First-principles data

formula; functional; shortest film–substrate distance [angstrom]; interface dipole potential [eV]
AlN (10-10) covered by LaNi2 (111), coincidence cell 2; r²SCAN+rVV10; 1.94; -0.957